According to r2SCAN+rVV10, Tl₃CrSb₂Se₆ (C2/m, #12) has a distance to the convex hull of 20 meV per atom, an atomization energy per atom of 3.20 eV atom⁻¹, a volumetric mass density of 7.23 g/cm^3 and a ΔE_f with SOC of -0.443 eV atom⁻¹.
At the r²SCAN level, BaCuPd₂F₈ (P1̄, #2) shows a distance to the convex hull of 63 meV per atom, an atomization energy per atom of 3.93 eV atom⁻¹ and a volumetric mass density of 5.26 g/cm^3.
According to r2SCAN+rVV10, K₂NaInI₄ (P2/m, #10) has a distance to the convex hull of 34 meV per atom, an atomization energy per atom of 2.74 eV atom⁻¹, a volumetric mass density of 3.73 g/cm^3 and a ΔE_f with SOC of -1.296 eV atom⁻¹.
At the r2SCAN+rVV10 level, Fr₂US₃ (C2/m, #12) shows a distance to the convex hull of 0.0 meV per atom and a volumetric mass density of 6.39 g/cm^3.
According to r²SCAN, LiMgPdF6 (P42nm) has a distance to the convex hull of 36 meV per atom, an atomization energy per atom of 4.03 eV atom⁻¹ and a volumetric mass density of 4.17 g/cm^3.
According to r2SCAN+rVV10, Cd₂BiI (I4̄2d, #122) has a distance to the convex hull of 102 meV per atom, an atomization energy per atom of 1.83 eV atom⁻¹, a volumetric mass density of 6.00 g/cm^3 and a ΔE_f with SOC of -0.145 eV atom⁻¹.
According to r²SCAN, BaIrH5 (Pna21) has a distance to the convex hull of 0.0 meV per atom, an atomization energy per atom of 3.56 eV atom⁻¹, a volumetric mass density of 6.87 g/cm^3 and a ΔE_f with SOC of -0.584 eV atom⁻¹.
At the r2SCAN+rVV10 level, Pb₂Cu(OH)₂Cl₃ (I4₁/acd, #142) shows a distance to the convex hull of 13 meV per atom, an atomization energy per atom of 3.66 eV atom⁻¹, a volumetric mass density of 5.78 g/cm^3 and a ΔE_f with SOC of -1.137 eV atom⁻¹.
At the r2SCAN+rVV10 level, K4Np3PuSe8 (R-3m) shows a distance to the convex hull of 0.0 meV per atom, an atomization energy per atom of 4.56 eV atom⁻¹ and a volumetric mass density of 5.99 g/cm^3.
According to r2SCAN+rVV10, CsSr₂PaS₅ (Immm, #71) has a distance to the convex hull of 59 meV per atom, an atomization energy per atom of 5.06 eV atom⁻¹, a volumetric mass density of 4.23 g/cm^3 and a ΔE_f with SOC of -2.081 eV atom⁻¹.
At the r2SCAN+rVV10 level, RbCaAlTe₃ (Cmcm, #63) shows a distance to the convex hull of 32 meV per atom, an atomization energy per atom of 3.64 eV atom⁻¹, a volumetric mass density of 4.17 g/cm^3 and a ΔE_f with SOC of -1.247 eV atom⁻¹.
According to r2SCAN+rVV10, Rb6AuCl4 (Cmcm) has a distance to the convex hull of 62 meV per atom, an atomization energy per atom of 2.92 eV atom⁻¹, a volumetric mass density of 3.33 g/cm^3 and a ΔE_f with SOC of -1.640 eV atom⁻¹.
According to r2SCAN+rVV10, K₄La₃PrS₈ (R3̄m, #166) has a distance to the convex hull of 0.0 meV per atom and a volumetric mass density of 3.54 g/cm^3.
Measurements on La3AgSnSe7 (P63) find a density of 6.29 g/cm³ (hexagonal, single crystal, X-ray density). At the r2SCAN+rVV10 level, La₃AgSnSe₇ (P6₃, #173) shows a distance to the convex hull of 0.0 meV per atom, an atomization energy per atom of 4.83 eV atom⁻¹, a volumetric mass density of 6.24 g/cm^3 and a ΔE_f with SOC of -1.640 eV atom⁻¹.
According to r2SCAN+rVV10, Tl₄U₃PuSe₈ (R3̄m, #166) has a distance to the convex hull of 4 meV per atom, an atomization energy per atom of 4.55 eV atom⁻¹, a volumetric mass density of 8.33 g/cm^3 and a ΔE_f with SOC of -1.187 eV atom⁻¹.
At the r2SCAN+U level, NiSbO(PO₄)₂ (Pnma, #62) shows a distance to the convex hull of 109 meV per atom, a volumetric mass density of 3.83 g/cm^3 and a ΔE_f with SOC of -1.877 eV atom⁻¹.